DFT results

Formula & Space group & System & Theory & Remark & Result \\
\hline
RuY7I12 & #148 & substitutional zirconium impurity at the yttrium site (6-fold site), 1 out of 14 & r²SCAN & - & average DOS within approximately ±0.4 eV of the Fermi level 0.387 states/eV per atom; maximum spin magnetic moment on a single atom 1.532 μB \\
Au3Sn6BiSb2 & C2/m & +0.75% uniaxial strain along [001] & GGA-PBEsol & - & average DOS within approximately ±0.4 eV of the Fermi level 0.474 states/eV per atom \\
Cu2V & #63 & - & r²SCAN & - & average DOS within approximately ±0.4 eV of the Fermi level 0.750 states/eV per atom; highest Gamma-point phonon wavenumber of the calculated cell 299.3 cm^-1 \\
Ag2In & Cmcm & - & HSE & - & average DOS within approximately ±0.4 eV of the Fermi level 0.243 states/eV per atom \\
Nb2Ti5HfN8 & #139 & substitutional iron impurity at the titanium site (site 1 of 2), doped with 20% iron & GGA-PBEsol & - & average DOS within approximately ±0.4 eV of the Fermi level 0.433 states/eV per atom; spin polarization around the Fermi energy -1.63 %; total spin magnetic moment of the cell 2.78 μB; maximum spin magnetic moment on a single atom 2.596 μB \\
NiSrGe3 & #107 & substitutional iron impurity at the nickel site, 1 out of 5 & rVV10 & - & average DOS within approximately ±0.4 eV of the Fermi level 0.389 states/eV per atom \\
Al2Ba3GeSi & #44 & - & AM05 & - & average DOS within approximately ±0.4 eV of the Fermi level 0.519 states/eV per atom \\
Ni5Hg & Cmmm & - & HSE & doubtful: the cell isn't fully relaxed & average DOS within approximately ±0.4 eV of the Fermi level 0.312 states/eV per atom; spin polarization around the Fermi energy -24.96 %; maximum spin magnetic moment on a single atom 1.022 μB \\
YNi2B2C (yttrium nickel borocarbide) & #139 & - & r²SCAN+rVV10 & - & average DOS within approximately ±0.4 eV of the Fermi level 0.413 states/eV per atom \\
Nb3CuAu2Zn6 & Cmmm & - & HSE & - & average DOS within approximately ±0.4 eV of the Fermi level 0.328 states/eV per atom \\
ordered Zr0.5Ti0.5Te & #187 & superlattice with 1/1 periodicity & GGA-PBEsol & - & average DOS within approximately ±0.4 eV of the Fermi level 0.385 states/eV per atom \\
TiHf5C6 & #123 & substitutional zirconium impurity at the hafnium site (site 3 of 3), 1 out of 20 & vdW-DF2 & - & average DOS within approximately ±0.4 eV of the Fermi level 0.152 states/eV per atom \\